First-principles data

According to r2SCAN+rVV10, triclinic SbSeS₅ (space group P1, triclinic) has a volume of the unit cell (14 atoms) of 396.2 Å³. At the PET-MAD-S 1.6+D3(BJ) (machine-learned potential) level, tetragonal NaLiH₂ (space group P4/mmm, tetragonal) shows a volume of the unit cell of 42.47 Å³ and a number of formula units Z of 1. At the EAM (force field) level, orthorhombic NiAg₅ (space group Cmmm, orthorhombic) shows a volume of the unit cell of 195.3 Å³ and a number of formula units Z of 2. At the r²SCAN level, tetragonal RbRuOF₄ (space group P4/mmm, tetragonal) shows a volume of the unit cell of 122.4 Å³, a number of formula units Z of 1 and a volume per atom of 17.49 Å³. According to PBE+D3, monoclinic CdHg₂Zn₃S₆ (space group Cm, monoclinic) has a volume of the unit cell of 537.9 Å³ and a number of atoms in the cell of 24. According to PBEsol, orthorhombic AgCu₅Sn₂ (space group Amm2, orthorhombic) has a volume of the unit cell (Z = 2) of 234.2 Å³. At the MACE-MPA-0 (machine-learned potential) level, Cu3Au-type SnNi₃ shows a volume of the unit cell (4 atoms) of 51.57 Å³. According to r²SCAN, orthorhombic HfTiN (space group Pmn2₁, orthorhombic) has a volume of the unit cell (6 atoms) of 82.90 Å³ and a volume per atom of 13.82 Å³. At the r²SCAN level, hexagonal SrZnIn (space group P6̄m2, hexagonal) shows a volume of the unit cell (Z = 1) of 82.44 Å³. According to r²SCAN, rhombohedral LiSc₂Al₃ (space group R3̄m, rhombohedral) has a volume of the unit cell (hexagonal axes) of 324.0 Å³ and a number of atoms in the cell of 18. According to PBEsol, monoclinic KRbSn₂SO₂ (space group C2/m, monoclinic) has a volume of the unit cell of 362.5 Å³ and a number of formula units Z of 2. According to PBE, hexagonal TaSnS₂ (space group P6₃/mmc, hexagonal) has a volume of the unit cell of 171.3 Å³, a number of formula units Z of 2 and a volume per atom of 21.42 Å³. According to r²SCAN, monoclinic Hf₃TiN (space group C2/m, monoclinic) has a volume of the unit cell (40 atoms) of 699.2 Å³. According to r²SCAN, 4H-Si has a volume of the unit cell (8 atoms) of 160.9 Å³. At the r²SCAN level, TiNb2Cu12 (space group I4/m) shows a volume of the unit cell (Z = 2) of 380.0 Å³ and a volume per atom of 12.67 Å³. At the r²SCAN level, cubic ScRuPtIn (space group F4̄3m, cubic) shows a volume of the unit cell of 267.2 Å³ and a number of formula units Z of 4. At the PBEsol level, orthorhombic YZn₂In (space group Cmcm, orthorhombic) shows a volume of the unit cell (16 atoms) of 313.7 Å³. According to r²SCAN, tetragonal MgTaIr₂ (space group I4/mmm, tetragonal) has a volume of the unit cell of 123.1 Å³ and a number of formula units Z of 2. According to PBE0, Sr4ZnCdBi4 (space group Cm) has a volume of the unit cell (20 atoms) of 697.9 Å³. At the PET-OMat-S+D3(BJ) (machine-learned potential) level, hexagonal InTe (space group P6̄m2, hexagonal) shows a volume of the unit cell of 281.7 Å³, a number of atoms in the cell of 8 and a volume per atom of 35.22 Å³. According to SCAN, rhombohedral LiSbO₃ (space group R3̄, rhombohedral) has a volume of the unit cell (hexagonal axes) of 336.1 Å³ and a number of formula units Z of 6. According to PBEsol, monoclinic Hf₄CoSe₈ (space group C2/m, monoclinic) has a volume of the unit cell of 551.0 Å³ and a number of formula units Z of 2. At the Stillinger-Weber (force field) level, tetragonal CdZn₄Se₅ (space group I4̄m2, tetragonal) shows a volume of the unit cell of 474.1 Å³ and a number of formula units Z of 2. According to r²SCAN, Hf3Ta2C5 (space group Immm) has a volume of the unit cell (20 atoms) of 237.2 Å³. According to PBEsol, perovskite MgGeO₃ has a volume of the unit cell of 185.3 Å³ and a number of atoms in the cell of 20. According to MACE-MPA-0 (machine-learned potential), monoclinic In₃Ga₂AlP₆ (space group Cm, monoclinic) has a volume of the unit cell of 568.8 Å³ and a number of atoms in the cell of 24. According to PET-OMAD-S (machine-learned potential), beta-quartz GeO₂ has a volume of the unit cell (Z = 3) of 147.8 Å³. According to r²SCAN, trigonal GaSnAsO₆ (space group P312, trigonal) has a volume of the unit cell of 91.71 Å³ and a number of formula units Z of 1. According to r2SCAN+rVV10, PdTcBr6 (space group C2/m) has a volume of the unit cell of 455.0 Å³, a number of atoms in the cell of 16 and a volume per atom of 28.44 Å³. At the PBE level, Tb4CoSb9 (space group C2/m) shows a volume of the unit cell (56 atoms) of 1477 Å³ and a volume per atom of 26.38 Å³. According to PBEsol, Mg2BeHgZn2Te6 (space group C2) has a volume of the unit cell of 707.6 Å³ and a number of formula units Z of 2. At the r²SCAN level, monoclinic La₆Ge₂SeS₃ (space group C2, monoclinic) shows a volume of the unit cell of 671.9 Å³, a number of formula units Z of 2 and a volume per atom of 28.00 Å³.